Within DFT-r2SCAN, MgMoN2 in P63/mmc (at 600 K) is found to have a median free path (heat carriers) of 32 nm, a median speed (heat carriers) of 4.9 km/s and a median lifetime (heat carriers) of 6.5 ps. tetragonal Cu4 Te4 Ti1 in #121 (at T = 600 K) was studied in DFT-r2SCAN, where its median free path (heat carriers) equals 39 nm, its median speed (heat carriers) equals 1.9 km/s and its median lifetime (heat carriers) equals 20 ps. AmAsO4 in I41/a (at 300 K) was studied in DFT-r2SCAN, where its median free path (heat carriers) equals 56 nm, its median speed (heat carriers) equals 2.6 km/s and its median lifetime (heat carriers) equals 21 ps. Within r2SCAN+rVV10, orthorhombic Ca2 S4 Sn1 in #65 (at T = 300 K) is found to have a median free path (heat carriers) of 26 nm, a median speed (heat carriers) of 2.7 km/s and a median lifetime (heat carriers) of 10 ps.